(110)-oriented LaY2Cu surface (space group P4/mmm, No. 123), 9.9-Å-thick slab by r2SCAN -> E_vac − E_F 2.99 eV
K7La5H2O10 (space group P-3m1, No. 164) by r2SCAN -> G-modulus 33 GPa, modulus of elasticity in tension 84 GPa
Zr3VIn2C2 (space group P3m1, No. 156) by r2SCAN -> magnetic moment 0.00 μB/atom
Sr5SeS4 (space group C2/m, No. 12), Sr interstitial, in the growth regime where the defect forms most readily by r2SCAN+rVV10 with HSE06 band edges (remark: further charges may be stable) -> formation energy ΔE_f with the Fermi level at the center of the bandgap 1.99 eV
Rb2MgI2Cl2 (space group I4/mmm) by r2SCAN -> E_g (r2SCAN, no SOC) 4.29 eV
PdSn4/β-Ga2O3(100) interface by r2SCAN with HSE06 band edges (remark: this method failed its lab check) -> Schottky barrier Φ_n 0.84 eV, Schottky barrier Φ_p 3.35 eV
(NH4)2PbBiTe2F3 (space group R3m) by r2SCAN -> magnetic moment 0.00 μB/atom
Ba2Sb2O7 (space group Imma, No. 74) by diffusion Monte Carlo on cohesion (with LDA's fixed nodes, against r2SCAN+rVV10) -> DMC correction to the cohesive energy -0.08 eV per atom
CaNi2Si3 (space group Cmcm, No. 63) by r2SCAN -> unscreened Drude ħω_p 2.36 eV, lowest principal unscreened plasma frequency 1.95 eV, lowest plasmon frequency 17.12 eV, total solar absorptance of an opaque surface 44 %, visible transmittance T_vis at a film thickness of 10 nm 24 %, width of the hyperbolic frequency range 0.00 eV
Ag2SiTeS2 (space group Imm2, No. 44) by r2SCAN+rVV10 -> average volume per atom 24.0 Å3/atom
AgAlSi2O6 (space group C2/c, No. 15) by r2SCAN -> G-modulus 21.2 GPa, modulus of elasticity in tension 56.3 GPa, Poisson's ratio ν 0.33, calculated density 3.65 g/cm³, bulk modulus of elasticity 39.5 GPa, elastic anisotropy index Aᵁ 8.7
Be2PH (space group R-3m, No. 166) by an optimally tuned hybrid (PBE-based) -> calculated band gap indirectness (E_dir − E_g) from the optimally tuned hybrid 0.93 eV, optimally tuned short-range exact-exchange fraction 26.0 %, mean-square spread of the Wannier orbital chosen for optimal tuning 2.65 Å²